At the r2SCAN with spin–orbit coupling level, IrPTe [Pbca] (remark: The undoped crystal's own electrons and holes change the coefficient by 10 μV/K or more up to 10¹⁸ per cm³ at 900 K, and the second set's often at heavier doping and lower temperature too. Those values hang on the gap, and on giving electrons and holes the same relaxation time. r2SCAN usually makes a gap too narrow. HSE06 gives these bands a gap of 1.54 eV) shows an undoped Seebeck coefficient α at 600 K (scattering rate ∝ DOS) of -452 uV/K and an undoped Seebeck coefficient α at 900 K (scattering rate ∝ DOS) of -301 uV/K.
At the r²SCAN level, amorphous Co72B28 (remark: a learned potential made the glass) shows a density (d) of 8.157 g/cm³, an average coordination number of 12.075, an average nearest-neighbor bond length of 2.365 Å and a per-atom formation energy of -0.003 eV per atom.
At the r2SCAN with spin–orbit coupling level, Na₂CaPbCl₈ [P2/m] shows a VB spin splitting of 0.00 meV, a valence-band spin-splitting constant of 0.00 eV Å, a spin-orbit-induced spin splitting in the conduction band of 0.00 meV and a conduction-band spin-splitting coefficient α of 0.00 eV Å.
According to r2SCAN with HSE06 band edges, a Zr dopant on a Nd site (Zr_Nd) in neodymium(III) iodate [P2₁/c] (in equilibrium with the competing phases the host would decompose into) has a defect formation energy E^f for a mid-gap Fermi level of 2.05 eV.